Calculated properties

a Zn0.6875Mg0.3125S0.25Se0.75/In0.375Ga0.625P heterostructure (substrate: Ge(110)) was studied in HSE06 + spin-orbit coupling, where its hole barrier from the first layer into the second equals -0.858 eV, its calculated first layer's gap equals 2.764 eV and its calculated second layer's gap equals 1.941 eV.
Within HSE06 + spin-orbit coupling, Hg0.125Mg0.875Se/InAs on CdS0.25Se0.75(110) is found to have a hole barrier from the first layer into the second of -1.398 eV, a calculated first layer's gap of 2.509 eV and a calculated second layer's gap of 0.322 eV.